{"compound": "As4In8N3Sb", "space_group": "#156", "method": "r2SCAN", "remark": "doubtful: the result may have an error that comes from the set-up or the analysis", "mean radius of the first coordination shell around the indium site [angstrom]": 2.467}